First-principles data

We ran AMSET without the carriers' screening of phonons (r2SCAN's bands fitted to HSE06's, with spin-orbit coupling) on Th3As4 [I-43d] (temperature: 600, bands: hse06, carriers: electrons, doping: 19) and found that its AMSET thermopower at n = 10¹⁹ cm⁻³ and T = 600 K is -286 μV/K, its maximum n-type power factor at 600 K (AMSET) is 20.3 μW/(cm K²), its peak n-type thermoelectric power factor S²σ at 600 K along the most favorable axis, from AMSET is 20.3 μW/(cm K²), its AMSET peak σS² along the most favourable axis divided by σS² along the least favourable axis at equal n-type doping and 600 K is 1.0 and its peak dimensionless figure of merit for electron carriers at 600 K with an assumed phonon thermal conductivity κ_ph is 0.74.